- cubic PtZn₃ in Pm3̄m, cubic: r2SCAN meta-GGA unit cell volume 55.88 Å³, number of atoms in the cell 4
- tetragonal Nb₂ReZn in P4/mmm, tetragonal: r²SCAN+rVV10 unit cell volume (4 atoms) 64.04 Å³
- tetragonal Tl₂InGaSe₄ in I4̄2m, tetragonal: r2SCAN meta-GGA unit cell volume 445.0 Å³, number of atoms in the cell 16, volume per atom 27.81 Å³
- MgRh6P4 in P-6m2: DFT (PBEsol) unit cell volume 148.8 Å³, number of atoms in the cell 11